Computed values

crystal; symmetry; functional; result
RhIr₅Ga₆; Cmmm; r2SCAN; "cell volume V 331.4 Å³; number of formula units Z 2"
Sn₂Ge₅Si; R3m; HSE03; "cell volume V (hexagonal axes) 613.9 Å³; number of formula units Z 3; volume per atom 25.58 Å³"
ZrBiSb; Pnma; r2SCAN; "cell volume V 305.5 Å³; number of formula units Z 4; volume per atom 25.46 Å³"
Hg₃NBr₃; Pm; HISS+SOC; "cell volume V (Z = 1) 189.6 Å³; volume per atom 27.08 Å³"
CsBC; P6̄m2; LDA; "cell volume V 42.72 Å³; number of atoms in the cell 3"
Ca₂TiNbO₆; P4/mmm; PBE; "cell volume V 124.1 Å³; number of atoms in the cell 10"
ThCr2Si2-type SrCo₂Si₂; I4/mmm; LDA; cell volume V (Z = 2) 155.5 Å³
BaNbF₇; P2₁/m; r2SCAN; "cell volume V 261.5 Å³; number of formula units Z 2; volume per atom 14.53 Å³"